Within DFT-PBEsol, Mg4CuZn intermetallic (space group I422, tetragonal) is found to have an unscreened plasma energy averaged over polarisation directions of 6.816 eV, an ab-plane unscreened plasma frequency of 6.934 eV, a c-axis Drude plasma frequency of 6.574 eV, a ⟨ρλ⟩ (orientational average) of 11.04 10⁻¹⁶ Ω m², an in-plane ρλ product of 10.70 10⁻¹⁶ Ω m² and an out-of-plane (c-axis) ρλ product of 11.78 10⁻¹⁶ Ω m². the titanium tantalum silicide Ti2TaSi3 (space group Pmmm, orthorhombic) was studied in DFT-PBEsol (remark: doubtful), where its unscreened plasma energy averaged over polarisation directions equals 6.047 eV.